compound, symmetry, functional, computed band gap [eV]
triclinic C13H10N2O6, "P-1, no. 2", r2SCAN+rVV10, 2.41
triclinic C14H17NO3, "P-1, no. 2", hybrid DFT (HSE06), 3.27
orthorhombic Pr2CoCu3B4, "C222, no. 21", hybrid DFT (HSE06), 0.00
Ni2SnTe2, P63/mmc, HSE06+D3(BJ), 0.00